crystal; space group; functional; calculated band gap [eV]
TlNpSn2Cl8; P-1; HSE06; 3.27
SiGeS₄; C2, No. 5; r²SCAN; 3.11